Simulation summary

TiO2(110) (P42/mnm) on BAs(111)B; r2SCAN+rVV10; work of separation W_sep 1.20 J m⁻²; shortest interfacial contact distance 1.37 angstrom; potential step due to the interface dipole -0.119 eV
HfCa2O4 (Pbca, orthorhombic); r2SCAN; rms vibrational amplitude of Ca in the a direction at 298 K 0.086 angstrom; rms displacement u_rms of Ca along [010] at T = 298 K 0.087 angstrom; rms thermal displacement of Ca atoms parallel to c at 298 K 0.074 angstrom; rms vibrational amplitude of Hf in the a direction at 298 K 0.059 angstrom; rms displacement u_rms of Hf along [010] at T = 298 K 0.058 angstrom; rms thermal displacement of Hf atoms parallel to c at 298 K 0.066 angstrom
In3Rh2Ti3 (P-62m, hexagonal), (11-20)-oriented surface, outermost layer 2 Rh, subsurface Ti and, on the other side, outermost layer 2 In, subsurface In; r2SCAN; averaged surface energy E_surf 1.62 J m⁻²; average isotropic surface stress (positive = tensile) 2.3 N/m
Ba2Ta3.5Nb11.5O32 (R-3, rhombohedral), random-alloy phase; r2SCAN; average tantalum–oxygen nearest-neighbour (NN) separation 2.03 angstrom; average niobium–oxygen nearest-neighbour (NN) separation 2.04 angstrom
ordered MgW0.5Mo0.5O3 (P1, triclinic); r2SCAN+U; theoretical smallest direct band-gap energy E_g,dir 1.72 eV
Bi2Ba (P21/m, monoclinic); r2SCAN+rVV10; electric field gradient V_zz at Ba 3.61 ×10²¹ V/m²; EFG asymmetry (Ba) 0.27; magnitude of C_Q(Ba) 20.6 MHz; highest pure quadrupole resonance frequency of barium 10.4 MHz
Ga7Co3 (Im-3m, cubic); r2SCAN; mean atomic volume 15 Å³/atom
Ag6Te2Se (C2/m), electrons; r2SCAN+SOC (remark: The undoped crystal's own electrons and holes change the coefficient by 10 μV/K or more up to 10¹⁸ per cm³ at 300 K, up to 10¹⁹ at 600 K and up to 10¹⁹ at 900 K, and the second set's often at heavier doping and lower temperature too. Those values hang on the gap, and on giving electrons and holes the same relaxation time. r2SCAN usually makes a gap too narrow. HSE06 gives these bands a gap of 0.07 eV); (PF/τ)_max (300 K, abs(S) ≥ 100 μV/K) 2.4 ×10¹⁰ W/(m K² s); (PF/τ)_max (600 K, abs(S) ≥ 100 μV/K) 5.5 ×10¹⁰ W/(m K² s)
ordered Rb1.5Na1.5As (R-3m, rhombohedral); PBEsol; elastic tensor component C44 7.03 GPa; maximum phonon frequency at Γ (simulation cell) 272.2 cm^-1; ν_VRH 0.318; polycrystalline longitudinal elastic wave velocity v_l 2.669 km s⁻¹; speed of sound (shear waves, polycrystal) 1.377 km s⁻¹; θ_D from elastic constants 138.5 K
Ga2CaBa2As4 (C2/m, monoclinic), at 300 K; r2SCAN+rVV10; phonon thermal conductivity in the a direction inside one 100 nm grain 1.1 W/m·K; lattice contribution to the thermal conductivity along b within one grain of size 100 nm 2.3 W/m·K; phonon thermal conductivity in the c direction inside one 100 nm grain 0.99 W/m·K
Mg2Ga7Al2 (P-1); r2SCAN; formation enthalpy 0.0 eV/atom
ZnRh5Hf6 (Immm, orthorhombic); r2SCAN; absorptive part of the interband relative permittivity at 3 eV 9.6; absorptive part of the interband relative permittivity at 5 eV 12